Calculated properties

1. USn2Cl8 [C2/m]: r2SCAN+rVV10 volume 30.2 Å3/atom
2. SrMg2Al2N4 [Cm]: r²SCAN volume 12.3 Å3/atom
3. Ta4NbGa3 [I4/mmm]: LAK volume 17.5 Å3/atom
4. Ca$_3$Cd$_2$P$_4$ [C2/m, monoclinic]: PET-OMat-S (machine-learned potential) volume 22.6 Å3/atom